Simulation summary

Compound	Space group	Theory	Remark	Result
TiP-type HfAs	P6$_{3}$/mmc	HSE06 with spin–orbit coupling	-	intrinsic Seebeck coefficient at 600 K with DOS scattering -2 μV K⁻¹; intrinsic Seebeck coefficient at 900 K with DOS scattering 1 μV K⁻¹
lithium barium cadmium germanide (Li$_{2}$BaCd$_{2}$Ge$_{2}$)	R-3m	HSE06 with spin–orbit coupling	-	intrinsic Seebeck coefficient at 300 K with DOS scattering -23 μV K⁻¹; intrinsic Seebeck coefficient at 900 K with DOS scattering -16 μV K⁻¹
GeP$_{2}$S$_{6}$	R3	r²SCAN with spin–orbit coupling	The undoped crystal's own electrons and holes change the coefficient by 10 μV/K or more up to 10¹⁸ per cm³ at 900 K, and the second set's often at heavier doping and lower temperature too. Those values hang on the gap, and on giving electrons and holes the same relaxation time. r2SCAN usually makes a gap too narrow. HSE06 gives these bands a gap of 1.79 eV	intrinsic Seebeck coefficient at 600 K with DOS scattering -934 μV K⁻¹; intrinsic Seebeck coefficient at 900 K with DOS scattering -591 μV K⁻¹
palladium sulfide (Pd$_{3}$S)	Cmcm	r²SCAN with spin–orbit coupling	The undoped crystal's own electrons and holes change the coefficient by 10 μV/K or more up to 10²¹ per cm³ at 300 K, up to 10²¹ at 600 K and up to 10²¹ at 900 K, and the second set's often at heavier doping and lower temperature too. Those values, of which some even have their sign reversed, hang on the overlap, and on giving electrons and holes the same relaxation time. r2SCAN can close a real gap. HSE06 gives these bands no gap	intrinsic Seebeck coefficient at 300 K with DOS scattering -10 μV K⁻¹; intrinsic Seebeck coefficient at 600 K with DOS scattering -7 μV K⁻¹; intrinsic Seebeck coefficient at 900 K with DOS scattering -10 μV K⁻¹
Ag$_{3}$(SeO$_{4}$)F	P-43m	r²SCAN with spin–orbit coupling	The undoped crystal's own electrons and holes change the coefficient by 10 μV/K or more up to 10¹⁸ per cm³ at 600 K and up to 10²⁰ at 900 K, and the second set's often at heavier doping and lower temperature too. Those values, of which some even have their sign reversed, hang on the gap, and on giving electrons and holes the same relaxation time. r2SCAN usually makes a gap too narrow. HSE06 gives these bands a gap of 1.97 eV	intrinsic Seebeck coefficient at 600 K with DOS scattering -520 μV K⁻¹; intrinsic Seebeck coefficient at 900 K with DOS scattering -335 μV K⁻¹
AgMgGaSe3	Cm	r²SCAN with spin–orbit coupling	The undoped crystal's own electrons and holes change the coefficient by 10 μV/K or more up to 10¹⁹ per cm³ at 900 K, and the second set's often at heavier doping and lower temperature too. Those values hang on the gap, and on giving electrons and holes the same relaxation time. r2SCAN usually makes a gap too narrow. HSE06 gives these bands a gap of 1.30 eV	intrinsic Seebeck coefficient at 600 K with DOS scattering -627 μV K⁻¹; intrinsic Seebeck coefficient at 900 K with DOS scattering -412 μV K⁻¹
In$_{3}$AsTeSe$_{2}$	Cm	HSE06 with spin–orbit coupling	-	intrinsic Seebeck coefficient at 600 K with DOS scattering -911 μV K⁻¹; intrinsic Seebeck coefficient at 900 K with DOS scattering -599 μV K⁻¹
Sb$_{4}$Te$_{3}$Se$_{3}$	Cm	HSE06 with spin–orbit coupling	-	intrinsic Seebeck coefficient at 300 K with DOS scattering 12 μV K⁻¹; intrinsic Seebeck coefficient at 600 K with DOS scattering 3 μV K⁻¹; intrinsic Seebeck coefficient at 900 K with DOS scattering -8 μV K⁻¹
Ge7Si9	Pm	r²SCAN with spin–orbit coupling	The undoped crystal's own electrons and holes change the coefficient by 10 μV/K or more up to 10¹⁸ per cm³ at 600 K and up to 10¹⁹ at 900 K, and the second set's often at heavier doping and lower temperature too. Those values hang on the gap, and on giving electrons and holes the same relaxation time. r2SCAN usually makes a gap too narrow. HSE06 gives these bands a gap of 0.95 eV	intrinsic Seebeck coefficient at 300 K with DOS scattering 396 μV K⁻¹; intrinsic Seebeck coefficient at 600 K with DOS scattering 155 μV K⁻¹; intrinsic Seebeck coefficient at 900 K with DOS scattering 110 μV K⁻¹
Ba$_{2}$Zn$_{2}$P$_{2}$O	C2/m	HSE06 with spin–orbit coupling	-	intrinsic Seebeck coefficient at 900 K with DOS scattering -885 μV K⁻¹
InGeS3	C2/m	r²SCAN with spin–orbit coupling	The undoped crystal's own electrons and holes change the coefficient by 10 μV/K or more up to 10¹⁹ per cm³ at 900 K, and the second set's often at heavier doping and lower temperature too. Those values hang on the gap, and on giving electrons and holes the same relaxation time. r2SCAN usually makes a gap too narrow. HSE06 gives these bands a gap of 1.41 eV	intrinsic Seebeck coefficient at 600 K with DOS scattering -767 μV K⁻¹; intrinsic Seebeck coefficient at 900 K with DOS scattering -533 μV K⁻¹
strontium gallium telluride (SrGa$_{2}$Te$_{4}$)	I422	r²SCAN with spin–orbit coupling	The undoped crystal's own electrons and holes change the coefficient by 10 μV/K or more up to 10¹⁸ per cm³ at 600 K and up to 10¹⁹ at 900 K, and the second set's often at heavier doping and lower temperature too. Those values, of which some even have their sign reversed, hang on the gap, and on giving electrons and holes the same relaxation time. r2SCAN usually makes a gap too narrow. HSE06 gives these bands a gap of 0.71 eV	intrinsic Seebeck coefficient at 300 K with DOS scattering -592 μV K⁻¹; intrinsic Seebeck coefficient at 600 K with DOS scattering -357 μV K⁻¹; intrinsic Seebeck coefficient at 900 K with DOS scattering -262 μV K⁻¹
IrAsP	P2$_{1}$/c	HSE06 with spin–orbit coupling	-	intrinsic Seebeck coefficient at 600 K with DOS scattering 876 μV K⁻¹; intrinsic Seebeck coefficient at 900 K with DOS scattering 611 μV K⁻¹
NaCl-type SnS	-	r²SCAN with spin–orbit coupling	The undoped crystal's own electrons and holes change the coefficient by 10 μV/K or more up to 10¹⁹ per cm³ at 300 K, up to 10²⁰ at 600 K and up to 10²⁰ at 900 K, and the second set's often at heavier doping and lower temperature too. Those values, of which some even have their sign reversed, hang on the gap, and on giving electrons and holes the same relaxation time. r2SCAN usually makes a gap too narrow. HSE06 gives these bands a gap of 0.15 eV	intrinsic Seebeck coefficient at 300 K with DOS scattering -27 μV K⁻¹; intrinsic Seebeck coefficient at 600 K with DOS scattering 1 μV K⁻¹; intrinsic Seebeck coefficient at 900 K with DOS scattering 12 μV K⁻¹
defect chalcopyrite ZnGa$_{2}$Te$_{4}$	I-4	r²SCAN with spin–orbit coupling	-	intrinsic Seebeck coefficient at 600 K with DOS scattering -174 μV K⁻¹; intrinsic Seebeck coefficient at 900 K with DOS scattering -94 μV K⁻¹
orthorhombic AuTe2Cl	Cmcm	HSE06 with spin–orbit coupling	-	intrinsic Seebeck coefficient at 300 K with DOS scattering 74 μV K⁻¹; intrinsic Seebeck coefficient at 600 K with DOS scattering 78 μV K⁻¹; intrinsic Seebeck coefficient at 900 K with DOS scattering 71 μV K⁻¹
lutetium iridium silicide (LuIrSi)	Pnma	r²SCAN with spin–orbit coupling	The undoped crystal's own electrons and holes change the coefficient by 10 μV/K or more up to 10²¹ per cm³ at 300 K, up to 10²¹ at 600 K and up to 10²¹ at 900 K, and the second set's often at heavier doping and lower temperature too. Those values, of which some even have their sign reversed, hang on the overlap, and on giving electrons and holes the same relaxation time. HSE06 gives these bands no gap	intrinsic Seebeck coefficient at 300 K with DOS scattering 1 μV K⁻¹; intrinsic Seebeck coefficient at 600 K with DOS scattering -7 μV K⁻¹; intrinsic Seebeck coefficient at 900 K with DOS scattering -15 μV K⁻¹
barium gallium antimonide (Ba$_{3}$Ga$_{2}$Sb$_{4}$)	C2/m	r²SCAN with spin–orbit coupling	The undoped crystal's own electrons and holes change the coefficient by 10 μV/K or more up to 10²⁰ per cm³ at 300 K, up to 10²¹ at 600 K and up to 10²¹ at 900 K, and the second set's often at heavier doping and lower temperature too. Those values, of which some even have their sign reversed, hang on the overlap, and on giving electrons and holes the same relaxation time. r2SCAN can close a real gap. HSE06 gives these bands no gap	intrinsic Seebeck coefficient at 300 K with DOS scattering -11 μV K⁻¹; intrinsic Seebeck coefficient at 600 K with DOS scattering -36 μV K⁻¹; intrinsic Seebeck coefficient at 900 K with DOS scattering -51 μV K⁻¹
HfGeTe	P4/nmm	r²SCAN with spin–orbit coupling	The undoped crystal's own electrons and holes change the coefficient by 10 μV/K or more up to 10²¹ per cm³ at 300 K, up to 10²¹ at 600 K and up to 10²¹ at 900 K, and the second set's often at heavier doping and lower temperature too. Those values, of which some even have their sign reversed, hang on the overlap, and on giving electrons and holes the same relaxation time. r2SCAN can close a real gap. HSE06 gives these bands no gap	intrinsic Seebeck coefficient at 600 K with DOS scattering 10 μV K⁻¹; intrinsic Seebeck coefficient at 900 K with DOS scattering 17 μV K⁻¹
YAsS	Pnma	r²SCAN with spin–orbit coupling	The undoped crystal's own electrons and holes change the coefficient by 10 μV/K or more up to 10¹⁹ per cm³ at 300 K, up to 10¹⁹ at 600 K and up to 10²⁰ at 900 K, and the second set's often at heavier doping and lower temperature too. Those values, of which some even have their sign reversed, hang on the gap, and on giving electrons and holes the same relaxation time. r2SCAN usually makes a gap too narrow	intrinsic Seebeck coefficient at 300 K with DOS scattering 141 μV K⁻¹; intrinsic Seebeck coefficient at 600 K with DOS scattering 92 μV K⁻¹; intrinsic Seebeck coefficient at 900 K with DOS scattering 58 μV K⁻¹
RhTeCl	C2/m	HSE06 with spin–orbit coupling	-	intrinsic Seebeck coefficient at 900 K with DOS scattering -593 μV K⁻¹
barium indium phosphide (Ba$_{3}$In$_{2}$P$_{4}$)	C2/c	r²SCAN with spin–orbit coupling	-	intrinsic Seebeck coefficient at 900 K with DOS scattering 595 μV K⁻¹
kesterite Ag2ZnGeS4	I-4, no. 82	r²SCAN with spin–orbit coupling	-	intrinsic Seebeck coefficient at 900 K with DOS scattering -769 μV K⁻¹
mercury sulfide (HgS)	P6$_{3}$/m	HSE06 with spin–orbit coupling	-	intrinsic Seebeck coefficient at 600 K with DOS scattering -559 μV K⁻¹; intrinsic Seebeck coefficient at 900 K with DOS scattering -386 μV K⁻¹
gold oxide (AuO)	C2/c	HSE06 with spin–orbit coupling	-	intrinsic Seebeck coefficient at 300 K with DOS scattering 104 μV K⁻¹; intrinsic Seebeck coefficient at 600 K with DOS scattering 45 μV K⁻¹; intrinsic Seebeck coefficient at 900 K with DOS scattering 29 μV K⁻¹
thulium copper germanide (TmCuGe)	P6$_{3}$/mmc	HSE06	-	intrinsic Seebeck coefficient at 300 K with DOS scattering 12 μV K⁻¹; intrinsic Seebeck coefficient at 600 K with DOS scattering 20 μV K⁻¹; intrinsic Seebeck coefficient at 900 K with DOS scattering 25 μV K⁻¹
Sr$_{2}$Bi$_{2}$O$_{2}$S$_{3}$	C2/m	r²SCAN with spin–orbit coupling	-	intrinsic Seebeck coefficient at 900 K with DOS scattering 409 μV K⁻¹
cubic FeS$_{2}$	-	r²SCAN with spin–orbit coupling	The undoped crystal's own electrons and holes change the coefficient by 10 μV/K or more up to 10¹⁸ per cm³ at 600 K and up to 10²⁰ at 900 K, and the second set's often at heavier doping and lower temperature too. Those values, of which some even have their sign reversed, hang on the gap, and on giving electrons and holes the same relaxation time. r2SCAN usually makes a gap too narrow; The holes are so heavy that they may hop rather than move in bands, which the calculation assumes	intrinsic Seebeck coefficient at 600 K with DOS scattering -660 μV K⁻¹; intrinsic Seebeck coefficient at 900 K with DOS scattering -411 μV K⁻¹
BiPdSbO6	P-31c	r²SCAN with spin–orbit coupling	The undoped crystal's own electrons and holes change the coefficient by 10 μV/K or more up to 10¹⁸ per cm³ at 900 K, and the second set's often at heavier doping and lower temperature too. Those values hang on the gap, and on giving electrons and holes the same relaxation time. r2SCAN usually makes a gap too narrow. HSE06 gives these bands a gap of 2.10 eV	intrinsic Seebeck coefficient at 900 K with DOS scattering -98 μV K⁻¹
calcium gallium arsenide (Ca$_{5}$Ga$_{2}$As$_{6}$)	Pbam	r²SCAN with spin–orbit coupling	The undoped crystal's own electrons and holes change the coefficient by 10 μV/K or more up to 10¹⁹ per cm³ at 600 K and up to 10²⁰ at 900 K, and the second set's often at heavier doping and lower temperature too. Those values, of which some even have their sign reversed, hang on the gap, and on giving electrons and holes the same relaxation time. r2SCAN usually makes a gap too narrow. HSE06 gives these bands a gap of 0.69 eV	intrinsic Seebeck coefficient at 300 K with DOS scattering -487 μV K⁻¹; intrinsic Seebeck coefficient at 600 K with DOS scattering -226 μV K⁻¹; intrinsic Seebeck coefficient at 900 K with DOS scattering -128 μV K⁻¹
niobium rhodium indium antimonide (Nb$_{2}$Rh$_{2}$InSb)	I-42d	HSE06 with spin–orbit coupling	-	intrinsic Seebeck coefficient at 600 K with DOS scattering 95 μV K⁻¹; intrinsic Seebeck coefficient at 900 K with DOS scattering 53 μV K⁻¹
NbSe$_{2}$Cl$_{2}$	P-1	r²SCAN with spin–orbit coupling	The undoped crystal's own electrons and holes change the coefficient by 10 μV/K or more up to 10¹⁸ per cm³ at 900 K, and the second set's often at heavier doping and lower temperature too. Those values hang on the gap, and on giving electrons and holes the same relaxation time. r2SCAN usually makes a gap too narrow. HSE06 gives these bands a gap of 1.87 eV	intrinsic Seebeck coefficient at 600 K with DOS scattering -369 μV K⁻¹; intrinsic Seebeck coefficient at 900 K with DOS scattering -306 μV K⁻¹